Computed values

Crystal  Symmetry  Theory  Result
Sc$_3$Ni$_7$Cu$_2$  R$\bar{3}$m, no. 166  DFT-r2SCAN  unit cell volume (hexagonal axes) 471.2 Å³; number of formula units Z 3
MgTaCu$_4$  F$\bar{4}$3m, no. 216  DFT-r2SCAN  unit cell volume (24 atoms) 325.0 Å³
TaMoC  Pnma, no. 62  DFT-r2SCAN  unit cell volume (12 atoms) 156.5 Å³
BaCu$_4$Se$_2$S  Cmcm, no. 63  DFT-r2SCAN  unit cell volume 619.2 Å³; number of formula units Z 4; volume per atom 19.35 Å³
ZrTaZn$_6$  P4/mmm, no. 123  DFT-r2SCAN  unit cell volume 124.1 Å³; number of formula units Z 1; volume per atom 15.51 Å³
CsTlI3  Pm-3m  DFT-PBE  unit cell volume 248.1 Å³; number of formula units Z 1; volume per atom 49.62 Å³
CuAlS$_2$ (copper aluminum disulfide)  P6$_3$/mmc, no. 194  DFT-HSE06  unit cell volume 148.8 Å³; number of atoms in the cell 8; volume per atom 18.60 Å³
YSc$_2$NiCu$_2$Al$_3$  Amm2, no. 38  DFT-r2SCAN  unit cell volume (Z = 2) 309.2 Å³; volume per atom 17.18 Å³
ZrW$_2$B$_4$  Immm, no. 71  DFT-r2SCAN  unit cell volume 143.4 Å³; number of atoms in the cell 14
BaCuSF (barium copper sulfur fluoride)  P4/nmm, no. 129  DFT-r2SCAN  unit cell volume 153.7 Å³; number of formula units Z 2
Ru2CSi  P21  PET-MAD-S 1.6 (machine-learned potential)  unit cell volume 95.61 Å³; number of formula units Z 2
K$_2$OsO$_2$(OH)$_4$  I4mm, no. 107  r2SCAN+rVV10  unit cell volume (26 atoms) 294.1 Å³; volume per atom 11.31 Å³
InAl$_2$BP$_4$  P3m1, no. 156  PET-MAD-S 1.6 (machine-learned potential)  unit cell volume 156.7 Å³; number of atoms in the cell 8; volume per atom 19.58 Å³
Bi$_2$SbCl  R$\bar{3}$m, no. 166  DFT-PBEsol  unit cell volume (hexagonal axes, 12 atoms) 337.5 Å³
Ca$_7$Hg(O$_2$)$_8$  P1, no. 1  r2SCAN0  unit cell volume (24 atoms) 298.6 Å³
GaP (gallium phosphide)  -  DFT (LDA)  unit cell volume (Z = 4) 157.7 Å³; volume per atom 19.71 Å³
K$_2$TlCl$_3$  Immm, no. 71  DFT-r2SCAN  unit cell volume (12 atoms) 382.7 Å³
BeAl  Pm$\bar{3}$m, no. 221  revPBE  unit cell volume 24.92 Å³; number of atoms in the cell 2
OsAl$_3$  P6$_3$/mmc, no. 194  DFT-r2SCAN  unit cell volume 123.2 Å³; number of formula units Z 2
Cu$_4$As  I4/m, no. 87  DFT-HSE06  unit cell volume (Z = 2) 129.0 Å³
ZnPb$_3$S$_4$  C2/m, no. 12  PBEsol+U  unit cell volume (Z = 2) 370.0 Å³
Sb$_3$Al$_5$PAs$_7$  Pm, no. 6  MACE-MPA-0 (machine-learned potential)  unit cell volume 411.6 Å³; number of atoms in the cell 16
wurtzite zinc telluride  P6$_3$mc, no. 186  DFT-PBEsol  unit cell volume (Z = 2) 111.6 Å³
C12H13N7O3  P-1  r2SCAN+rVV10  unit cell volume 625.1 Å³; number of atoms in the cell 70
Sn3SbTe2  Immm  r2SCAN+rVV10  unit cell volume 363.2 Å³; number of formula units Z 2; volume per atom 30.27 Å³
Ba$_3$Mn$_4$Bi$_6$Sb$_2$  Pbam, no. 55  DFT-PBE  unit cell volume (Z = 2) 958.8 Å³
Ti$_3$Mn$_4$GaH  P4/mmm, no. 123  DFT-r2SCAN  unit cell volume (Z = 2) 238.5 Å³; volume per atom 13.25 Å³
RbKNaP  P63mc  HISS  unit cell volume (Z = 2) 257.0 Å³
AsFCl2  Cm  rev-vdW-DF2  unit cell volume (Z = 2) 200.6 Å³; volume per atom 25.07 Å³
TaNbP2  Cm  SevenNet-l3i5 (machine-learned potential)  unit cell volume (16 atoms) 256.7 Å³
CaPd3Ti4O12  Im-3  DFT-r2SCAN  unit cell volume 420.8 Å³; number of formula units Z 2
ordered Si$_{0.75}$Ge$_{0.25}$  P$\bar{4}$m2, no. 115  GFN1-xTB (tight binding)  unit cell volume (4 atoms) 90.23 Å³